DFT results

Q: What does r²SCAN give for In1 Sc2 Zn1 (P4/mmm, tetragonal)?
A: The enthalpy of formation is -0.48 eV/atom.